| Compound | Space group | Functional | Result |
|---|---|---|---|
| Rh2Mg3 | P-3m1 | DFT-HSE06 | volume of the conventional unit cell (5 atoms) 88.14 Å³; volume per atom 17.63 Å³ |
| triclinic Fr3Te2Se2 | P-1, #2 | r2SCAN+rVV10 | volume of the conventional unit cell 313.4 Å³; number of formula units Z 1 |